Formula & Space group & System & Functional & Remark & Result \\
\hline
SnHgAg₂Se₂S₂ & C2, #5 & n-type carriers & r2SCAN with spin–orbit coupling & The undoped crystal's own electrons and holes change the coefficient by 10 μV/K or more up to 10¹⁸ per cm³ at 600 K and up to 10¹⁹ at 900 K, and the second set's often at heavier doping and lower temperature too. Those values hang on the gap, and on giving electrons and holes the same relaxation time. r2SCAN usually makes a gap too narrow. HSE06 gives these bands a gap of 0.74 eV & S at carrier concentration 1e+18 cm⁻³ and T = 900 K -99 μV/K; S at carrier concentration 1e+19 cm⁻³ and T = 900 K -123 μV/K; S at carrier concentration 1e+20 cm⁻³ and T = 900 K -76 μV/K \\
TaO₅As & P4/n, #85 & n-type carriers & HSE06 with spin–orbit coupling & - & S at carrier concentration 1e+18 cm⁻³ and T = 900 K -682 μV/K; S at carrier concentration 1e+19 cm⁻³ and T = 900 K -485 μV/K; S at carrier concentration 1e+20 cm⁻³ and T = 900 K -295 μV/K; S at carrier concentration 1e+21 cm⁻³ and T = 900 K -154 μV/K \\
SrCd2As2 & P-3m1 & holes & r2SCAN with spin–orbit coupling & The undoped crystal's own electrons and holes change the coefficient by 10 μV/K or more up to 10¹⁸ per cm³ at 900 K, and the second set's often at heavier doping and lower temperature too. Those values hang on the gap, and on giving electrons and holes the same relaxation time. r2SCAN usually makes a gap too narrow. HSE06 gives these bands a gap of 0.84 eV & S at carrier concentration 1e+18 cm⁻³ and T = 900 K 245 μV/K; S at carrier concentration 1e+19 cm⁻³ and T = 900 K 404 μV/K; S at carrier concentration 1e+20 cm⁻³ and T = 900 K 229 μV/K; S at carrier concentration 1e+21 cm⁻³ and T = 900 K 97 μV/K \\
AlSiP & R3m, #160 & n-type carriers & HSE06 with spin–orbit coupling & - & S at carrier concentration 1e+18 cm⁻³ and T = 900 K -693 μV/K; S at carrier concentration 1e+19 cm⁻³ and T = 900 K -495 μV/K; S at carrier concentration 1e+20 cm⁻³ and T = 900 K -298 μV/K; S at carrier concentration 1e+21 cm⁻³ and T = 900 K -114 μV/K \\